[DFT-LDA] orthorhombic SiS2 (space group Ibam): unit cell volume = 270.3 Å³, number of formula units Z = 4
[r²SCAN] orthorhombic strontium lanthanum gallate (SrLaGaO4) (space group P2_12_12_1): unit-cell volume = 415.8 Å³, number of formula units Z = 4
[r²SCAN+rVV10] CaAu2GeSe2S2 (space group C2): cell volume (Z = 2) = 392.2 Å³
[r²SCAN] rhombohedral HgB2GeO6 (space group R-3): volume of the conventional unit cell (hexagonal axes) = 302.8 Å³, number of atoms in the cell = 30
[GGA-PBEsol] M-yttrium niobate: unit cell volume (24 atoms) = 289.9 Å³
[r²SCAN] NiScO2 (space group C2/m): conventional cell volume (Z = 4) = 201.1 Å³
[r²SCAN] orthorhombic ScRuH (space group Pmma): volume of the conventional unit cell = 71.40 Å³, number of atoms in the cell = 6
[AM05] monoclinic CsAgO2 (space group C2/c): volume of the unit cell = 396.0 Å³, number of formula units Z = 4
[PET-MAD-S 1.6 (machine-learned potential)] Rb12IClBr10 (space group C2/m): volume of the unit cell (Z = 2) = 1715 Å³
[r²SCAN] Hf4CuSi3 (space group Pmm2): volume of the conventional unit cell (Z = 1) = 136.2 Å³
[GGA-PBE] tetragonal FeGa2Se4 (space group I-42m): cell volume = 349.1 Å³, number of formula units Z = 2
[r²SCAN+rVV10] monoclinic Mo3Se2S2Te2 (space group Cm): conventional cell volume = 384.1 Å³, number of atoms in the cell = 18
[r²SCAN+D3(BJ)] HfPt2Se5Te (space group Cm): cell volume V (18 atoms) = 435.4 Å³
[r²SCAN+rVV10] cubic AlZr4S8 (space group F-43m): cell volume (52 atoms) = 1106 Å³
[DFT-LDA] rock-salt YN (space group Fm-3m): cell volume V (Z = 4) = 112.0 Å³
[SCAN] NaAlTiSe4 (space group I-4): unit cell volume = 402.9 Å³, number of formula units Z = 2
[r²SCAN+rVV10] cubic MgZn3Se4 (space group P-43m): volume of the unit cell = 186.6 Å³, number of formula units Z = 1
[r²SCAN+rVV10] C10H12Br4CoN2 (space group P-1): volume of the unit cell = 772.0 Å³, number of atoms in the cell = 58, volume per atom = 13.31 Å³
[r²SCAN+U] NiCO3 (space group P6322): cell volume V (10 atoms) = 92.60 Å³
[optB88-vdW] cubic SiSn (space group F-43m): unit cell volume = 226.0 Å³, number of formula units Z = 4, volume per atom = 28.25 Å³
[r²SCAN] MgSnAsP (space group I212121): volume of the conventional unit cell = 420.5 Å³, number of formula units Z = 4, volume per atom = 26.28 Å³
[r²SCAN] tetragonal Gd3ZrO (space group P-4m2): cell volume V = 118.2 Å³, number of atoms in the cell = 5
[optB88-vdW] alpha-SnS (space group Pnma): unit-cell volume = 201.6 Å³, number of atoms in the cell = 8
[r²SCAN] La4NdO3 (space group P63/mmc): unit cell volume = 362.2 Å³, number of formula units Z = 2